{"compound": "Ag₂Se", "space_group": "#62", "measured": "Ag2Se (P212121): heat capacity 81.8 J/(mol K) (298 K), standard entropy 150.7 J/(mol K) (298.15 K); Ag2Se (orthorhombic, P212121): linear thermal expansion coefficient 31.8 10⁻⁶/K (295 to 373 K, average over axes, X-ray diffraction)", "method": "r²SCAN", "lowest optical-branch frequency at the BZ center (negative for an imaginary mode) [cm^-1]": 29.81, "mean linear expansion coefficient α at 300 K [10⁻⁶/K]": 25.62, "mean Gruneisen parameter ⟨γ⟩ (300 K)": 2.440, "Cp at 300 K [J/(mol K)]": 77.55, "298.15 K entropy [J/(mol K)]": 146.37}
{"compound": "Ga₄As₃Bi", "space_group": "#215", "method": "GGA-PBEsol", "lowest optical-branch frequency at the BZ center (negative for an imaginary mode) [cm^-1]": 52.25, "mean linear expansion coefficient α at 300 K [10⁻⁶/K]": 6.867, "mean Gruneisen parameter ⟨γ⟩ (300 K)": 0.781, "Cp at 300 K [J/(mol K)]": 189.36, "298.15 K entropy [J/(mol K)]": 290.88}
{"compound": "AlGaTe₃", "space_group": "#155", "method": "r²SCAN", "lowest optical-branch frequency at the BZ center (negative for an imaginary mode) [cm^-1]": 40.09, "mean linear expansion coefficient α at 300 K [10⁻⁶/K]": 14.47, "mean Gruneisen parameter ⟨γ⟩ (300 K)": 1.650, "Cp at 300 K [J/(mol K)]": 123.00, "298.15 K entropy [J/(mol K)]": 204.70}
{"compound": "RhAsSe", "space_group": "P213", "method": "PET-OMAD-S (machine-learned potential)", "lowest optical-branch frequency at the BZ center (negative for an imaginary mode) [cm^-1]": 110.3, "mean linear expansion coefficient α at 300 K [10⁻⁶/K]": 8.234, "mean Gruneisen parameter ⟨γ⟩ (300 K)": 1.512, "Cp at 300 K [J/(mol K)]": 70.02, "298.15 K entropy [J/(mol K)]": 86.70}